First-principles data

compound & symmetry & theory & result \\
\hline
PbBi3Fe3TiO12 & R3 & r2SCAN & unit cell volume (hexagonal axes) 758.8 Å³; number of formula units Z 3 \\
Na2SrSiSe4 & I-42m & HSE06 & unit cell volume (16 atoms) 434.9 Å³ \\
CsSrRu$_4$As$_4$ (cesium strontium ruthenium arsenide) & Cmmm & r2SCAN & unit cell volume 438.0 Å³; number of atoms in the cell 20; volume per atom 21.90 Å³ \\
BaBeHSb & P3m1 & r2SCAN & unit cell volume (Z = 1) 85.75 Å³ \\